Crystal; Space group; Method; Result
CaAg3Al2; Cmmm, #65; r2SCAN; cell volume V (12 atoms) 234.2 Å³
Ag5Ga2Sn; Immm; r2SCAN; volume of the unit cell (Z = 2) 293.0 Å³
LiCa5Ag5Sn; Imm2; PBEsol; cell volume (Z = 2) 557.2 Å³
lithium cadmium borate (LiCdBO3); P-1, #2; r2SCAN; "unit-cell volume 131.4 Å³; number of atoms in the cell 12"